Calculated properties

r²SCAN gives MgIr2Al [P4/mmm] an energy above hull of 2 meV/atom, a cohesive energy of 5.66 eV/atom, a states at Fermi level of 0.23 per eV per atom, an unenhanced Sommerfeld coefficient of 2.16 mJ/(mol K²), a density of 12.91 g/cm³ and a formation energy with spin-orbit coupling of -0.739 eV/atom.